AgO (P21/c), (001) surface, ending in O over 2 Ag / r²SCAN / tensile surface stress averaged over directions 1.0 N/m
YScAl4(100) surface (F-43m, No. 216), outermost layer a half-occupied layer of Y, subsurface 2 Al / r²SCAN / tensile surface stress averaged over directions 1.5 N/m
YTa6C3S6 (C2/m), (010) surface, ending in Ta2CS2 over YTa2CS2 / r²SCAN / tensile surface stress averaged over directions 2.3 N/m
Ba2Zn2Bi2O(10-11) surface (P6_3/mmc, No. 194), outermost layer a half-occupied layer of Ba, subsurface Bi / r2SCAN+rVV10 / tensile surface stress averaged over directions 0.6 N/m
CaSi2 (I41/amd), (101) surface, ending in Ca over Si / r²SCAN / tensile surface stress averaged over directions 0.4 N/m
Ba2CaRuO6(111) surface (Fm-3m, No. 225), outermost layer a half-occupied layer of Ca, subsurface Ba / r²SCAN / tensile surface stress averaged over directions 0.7 N/m
Cr2IrB2(100) surface (Pnnm, No. 58), outermost layer Cr, subsurface IrB2 / r²SCAN / tensile surface stress averaged over directions 1.4 N/m
LaTi2Al20 (Fd-3m), (110) surface, ending in 1.5 Al (out of 5 Al) over half a plane of TiAl, 2 Al, 3.5 Al (out of 5 Al) and LaTiAl5 / r²SCAN / tensile surface stress averaged over directions 1.5 N/m
Na2GeTeO6(0001) surface (P-31c, No. 163), outermost layer Na, subsurface 3 O / r²SCAN / tensile surface stress averaged over directions -0.8 N/m
Bi2FeO6(103) surface (P4_2/mnm, No. 136), outermost layer O, subsurface 2 O, Bi2Fe, 2 O, O and O / r²SCAN / tensile surface stress averaged over directions 1.4 N/m
Zr5Si4(101) surface (P4_12_12, No. 92), outermost layer 2 Si, subsurface Zr / r²SCAN / tensile surface stress averaged over directions 1.3 N/m
ThCr2Si2-type SrCo2P2(103) surface, outermost layer Co, subsurface P / r²SCAN / tensile surface stress averaged over directions 0.7 N/m
Mn2B3 (Cmcm), (131) surface, ending in B over B and MnB / r²SCAN / tensile surface stress averaged over directions 3.8 N/m
BiPS4(011) surface (Ibca, No. 73), outermost layer 2 S, subsurface BiS3 / r2SCAN+rVV10 / tensile surface stress averaged over directions 0.2 N/m
TmMo6Se8 (R-3), (11-20) surface, ending in Se over Se and Mo / r²SCAN / tensile surface stress averaged over directions 1.2 N/m
Sr2FeO4(001) surface (I4/mmm, No. 139), outermost layer O, subsurface Sr / r²SCAN / tensile surface stress averaged over directions 1.3 N/m